Calculated properties

Q: What does r²SCAN give for Sr4CaB3N6 (space group Im-3m)?
A: The Im ε_inter at ħω = 3 eV is 0.29 and the Im ε_inter at ħω = 5 eV is 3.9.

Task: estimate the r²SCAN result for tetragonal ZnPdZr4 (space group I422).
Answer: Im ε_inter at ħω = 0.5 eV 130, Im ε_inter at ħω = 0.75 eV 76, Im ε_inter at ħω = 1 eV 52, Im ε_inter at ħω = 1.25 eV 40, Im ε_inter at ħω = 1.5 eV 30 and Im ε_inter at ħω = 2 eV 18

Task: estimate the r²SCAN result for monoclinic AgCu3 (space group P2_1/m).
Answer: Im ε_inter at ħω = 0.5 eV 60, Im ε_inter at ħω = 0.75 eV 19, Im ε_inter at ħω = 1 eV 8.3, Im ε_inter at ħω = 1.25 eV 4.0, Im ε_inter at ħω = 1.5 eV 2.5 and Im ε_inter at ħω = 2 eV 7.2

Q: What does r²SCAN give for CaY2Mg (space group P4mm)?
A: The Im ε_inter at ħω = 0.5 eV is 64, the Im ε_inter at ħω = 0.75 eV is 46, the Im ε_inter at ħω = 1 eV is 27, the Im ε_inter at ħω = 1.25 eV is 25, the Im ε_inter at ħω = 1.5 eV is 18 and the Im ε_inter at ħω = 2 eV is 15.

Task: estimate the r²SCAN result for monoclinic Al2Ga2Mg7 (space group C2/m).
Answer: Im ε_inter at ħω = 3 eV 7.0 and Im ε_inter at ħω = 5 eV 1.3

Q: What does r2SCAN+rVV10 give for Ge2AsTe4 (space group C2/m)?
A: The Im ε_inter at ħω = 3 eV is 16 and the Im ε_inter at ħω = 5 eV is 8.1.

Task: estimate the r²SCAN result for hexagonal Al3PdIr2Y3 (space group P-62m).
Answer: Im ε_inter at ħω = 3 eV 17 and Im ε_inter at ħω = 5 eV 7.4

Q: What does r2SCAN+rVV10 give for cubic AlBa3O (space group Pm-3m)?
A: The Im ε_inter at ħω = 0.5 eV is 27, the Im ε_inter at ħω = 0.75 eV is 10, the Im ε_inter at ħω = 1 eV is 9.2, the Im ε_inter at ħω = 1.25 eV is 9.3, the Im ε_inter at ħω = 1.5 eV is 11 and the Im ε_inter at ħω = 2 eV is 9.1.

Q: What does r²SCAN give for tetragonal Sn2In6Ba (space group P4/mmm)?
A: The Im ε_inter at ħω = 3 eV is 11 and the Im ε_inter at ħω = 5 eV is 2.2.

Task: estimate the r²SCAN result for cubic RuMnCrGe (space group F-43m).
Answer: Im ε_inter at ħω = 3 eV 20 and Im ε_inter at ħω = 5 eV 11

Q: What does r²SCAN give for full-Heusler SnFeRh2 (space group Fm-3m)?
A: The Im ε_inter at ħω = 0.5 eV is 46, the Im ε_inter at ħω = 0.75 eV is 29, the Im ε_inter at ħω = 1 eV is 27, the Im ε_inter at ħω = 1.25 eV is 26, the Im ε_inter at ħω = 1.5 eV is 26 and the Im ε_inter at ħω = 2 eV is 25.

Q: What does r²SCAN give for rhombohedral Ru3CoY2 (space group R-3m)?
A: The Im ε_inter at ħω = 0.5 eV is 67, the Im ε_inter at ħω = 0.75 eV is 59, the Im ε_inter at ħω = 1 eV is 54, the Im ε_inter at ħω = 1.25 eV is 58, the Im ε_inter at ħω = 1.5 eV is 50 and the Im ε_inter at ħω = 2 eV is 31.

Task: estimate the r²SCAN result for cubic InMn4Nb (space group F-43m).
Answer: Im ε_inter at ħω = 0.5 eV 95, Im ε_inter at ħω = 0.75 eV 57, Im ε_inter at ħω = 1 eV 45, Im ε_inter at ħω = 1.25 eV 37, Im ε_inter at ħω = 1.5 eV 37 and Im ε_inter at ħω = 2 eV 30

Q: What does r²SCAN give for tetragonal Au8Pt (space group I4/mmm)?
A: The Im ε_inter at ħω = 0.5 eV is 116, the Im ε_inter at ħω = 0.75 eV is 36, the Im ε_inter at ħω = 1 eV is 13, the Im ε_inter at ħω = 1.25 eV is 9.8, the Im ε_inter at ħω = 1.5 eV is 11 and the Im ε_inter at ħω = 2 eV is 10.

Q: What does r²SCAN give for YSc2NiCu2Al3 (space group Amm2)?
A: The Im ε_inter at ħω = 0.5 eV is 69, the Im ε_inter at ħω = 0.75 eV is 33, the Im ε_inter at ħω = 1 eV is 25, the Im ε_inter at ħω = 1.25 eV is 18, the Im ε_inter at ħω = 1.5 eV is 18 and the Im ε_inter at ħω = 2 eV is 17.

Task: estimate the r²SCAN result for monoclinic InPt6Ba2Ge (space group C2/m).
Answer: Im ε_inter at ħω = 0.5 eV 51, Im ε_inter at ħω = 0.75 eV 31, Im ε_inter at ħω = 1 eV 22, Im ε_inter at ħω = 1.25 eV 22, Im ε_inter at ħω = 1.5 eV 20 and Im ε_inter at ħω = 2 eV 20